- K2SbTe4Y (space group P2/m): r2SCAN+rVV10 shifted to the HSE06 gap refractive index at 589 nm (nearly perpendicular to the ab plane) 3.17, refractive index at 589 nm (at 3° from a) 4.28, refractive index at 589 nm (along b) 4.34